First-principles data

formula & symmetry & functional & remark & result \\
\hline
cubic ZrCuIn & No. 216 & hybrid DFT (HSE06) & - & cell volume V (12 atoms) 239.0 Å³; volume per atom 19.92 Å³ \\
orthorhombic CsCu$_3$TiS$_4$ & No. 20 & r²SCAN+rVV10 & - & volume of the conventional unit cell 734.0 Å³; number of formula units Z 4; volume per atom 20.39 Å³ \\
trigonal W$_2$Ta$_2$S$_3$Se$_5$ & No. 156 & PBE+D3(BJ) & - & unit-cell volume 236.0 Å³; number of formula units Z 1; volume per atom 19.67 Å³ \\
tetragonal ordered In$_{0.6}$Ga$_{0.4}$N & No. 119 & PET-OMAD-S (machine-learned potential) & - & unit cell volume 275.3 Å³; number of atoms in the cell 20; volume per atom 13.77 Å³ \\
tetragonal LiNbFeCoP$_2$ & No. 115 & DFT (r2SCAN) & - & cell volume (12 atoms) 154.3 Å³; volume per atom 12.86 Å³ \\
monoclinic C$_6$Cl$_4$S$_4$ & No. 14 & PET-MAD-S 1.6+D3(BJ) (machine-learned potential) & - & volume of the conventional unit cell 555.9 Å³; number of atoms in the cell 28; volume per atom 19.86 Å³ \\
monoclinic Rb$_2$Zn$_2$OS$_2$ & No. 12 & DFT (r2SCAN) & - & unit cell volume (Z = 2) 308.3 Å³; volume per atom 22.02 Å³ \\
CaV7O12 & Im-3 & SevenNet-0 (machine-learned potential) & - & cell volume V (40 atoms) 436.1 Å³; volume per atom 10.90 Å³ \\
tetragonal ordered Ti$_3$Mo$_{1.5}$W$_{0.5}$Al & No. 107 & r²SCAN+SOC & - & unit cell volume 384.5 Å³; number of atoms in the cell 24 \\
tetragonal MoNi$_2$Zn & No. 123 & DFT (PBEsol) & - & conventional cell volume (Z = 1) 48.39 Å³ \\
orthorhombic SeO$_2$Cl$_2$ & No. 43 & SevenNet-l3i5+D3(BJ) (machine-learned potential) & doubtful: it relaxed to a cell whose proportions differ from the given one's by over 8% & volume of the unit cell 895.8 Å³; number of formula units Z 8 \\
In4Al2P2SbAs3 & Pm & DFT (r2SCAN) & - & unit cell volume (Z = 1) 319.1 Å³ \\
CoAuB2 & Amm2 & DFT (PBE) & - & volume of the conventional unit cell (Z = 2) 82.76 Å³ \\
2H-CdI$_2$ & No. 164 & PET-OMAD-S+D3(BJ) (machine-learned potential) & - & conventional cell volume 96.72 Å³; number of atoms in the cell 3 \\
hexagonal CoSe & No. 194 & DFT (r2SCAN) & - & unit cell volume 57.54 Å³; number of formula units Z 2 \\
tetragonal Cs$_2$AuF$_4$ & No. 139 & SevenNet-l3i5 (machine-learned potential) & - & unit-cell volume (Z = 2) 313.0 Å³; volume per atom 22.35 Å³ \\